Computed values

Formula; Symmetry; System; Theory; Remark; Result
monoclinic CaMgIn4O8; Pm, #6; -; r2SCAN+D4; -; "one-third of the trace of the high-frequency dielectric tensor 3.791; directionally averaged long-wavelength refractive index 1.947"
tetragonal NaZnCdGaO4; I-4, #82; -; GGA-PBEsol; doubtful; "one-third of the trace of the high-frequency dielectric tensor 4.376; directionally averaged long-wavelength refractive index 2.092"
orthorhombic ScInZnSe3; Cmcm, #63; -; GGA-PBEsol; doubtful; "one-third of the trace of the high-frequency dielectric tensor 11.21; directionally averaged long-wavelength refractive index 3.348"
trigonal RbHgBiCl6; P312, #149; -; PBEsol+D3(BJ); -; "one-third of the trace of the high-frequency dielectric tensor 3.244; directionally averaged long-wavelength refractive index 1.801; optical anisotropy Δn (ne − no) -0.214"
tetragonal Cs2CaCl2I2; I4/mmm, #139; -; r2SCAN+D4; -; "one-third of the trace of the high-frequency dielectric tensor 2.870; directionally averaged long-wavelength refractive index 1.694; optical anisotropy Δn (ne − no) 0.022"
orthorhombic Ba2InGaO5; Ima2, #46; -; GGA-PBEsol; -; "one-third of the trace of the high-frequency dielectric tensor 4.390; directionally averaged long-wavelength refractive index 2.095"
trigonal NaRhSe2; P-3m1, #164; -; GGA-PBEsol; doubtful; "one-third of the trace of the high-frequency dielectric tensor 15.13; directionally averaged long-wavelength refractive index 3.889"
rhombohedral ZnAl4As4S; R3m, #160; +2.4% biaxial strain in the (0001) plane, other dimensions held; GGA-PBEsol; doubtful; "one-third of the trace of the high-frequency dielectric tensor 9.117; directionally averaged long-wavelength refractive index 3.019"
orthorhombic InAl2NP2; Imm2, #44; -; GGA-PBEsol; doubtful; "one-third of the trace of the high-frequency dielectric tensor 8.840; directionally averaged long-wavelength refractive index 2.973"
orthorhombic Sr2CaMgO4; Cmmm, #65; -; GGA-PBEsol; -; "one-third of the trace of the high-frequency dielectric tensor 3.887; directionally averaged long-wavelength refractive index 1.972"
monoclinic Tl3SeCl; C2/m, #12; -; r²SCAN; -; "one-third of the trace of the high-frequency dielectric tensor 8.741; directionally averaged long-wavelength refractive index 2.957"
triclinic ordered GaSe0.75S1.25; P1, #1; -; GGA-PBEsol; doubtful; "one-third of the trace of the high-frequency dielectric tensor 8.621; directionally averaged long-wavelength refractive index 2.936"
monoclinic YSc2InN4; C2/m, #12; -; GGA-PBEsol; doubtful; "one-third of the trace of the high-frequency dielectric tensor 9.769; directionally averaged long-wavelength refractive index 3.126"
Ba3Sc4O9; R-3; -; SOGGA; doubtful: the cell's symmetry or starting geometry may have kept it from a lower structure; one-third of the trace of the high-frequency dielectric tensor 4.796
hexagonal RbTlSc2Te4; P-6m2, #187; -; GAM; doubtful; "one-third of the trace of the high-frequency dielectric tensor 9.289; directionally averaged long-wavelength refractive index 3.048"
triclinic Zn3InAlSe3S3; P1, #1; -; r2SCAN+D4; -; "one-third of the trace of the high-frequency dielectric tensor 5.670; directionally averaged long-wavelength refractive index 2.381"